DFT results

With r2SCAN+rVV10, we obtain for AuNCO [Cmcm] a calculated electronic band gap of 1.3 eV. With M06-SX, we obtain for AgNbO3 [P4mm] a calculated electronic band gap of 3.4 eV. Experiment gives AgNbO3 (phase not stated) a band gap of 2.7 eV. With HSE06, we obtain for pyrite-type CoPS a calculated electronic band gap of 2.1 eV. In the lab, CoPS (pyrite-type derivative, tetragonal) shows a band gap of 0.4 eV (298 K). With PBEsol+DMFT, we obtain for Mn2CoNi3 [Cmmm] a calculated electronic band gap of 0.0 eV.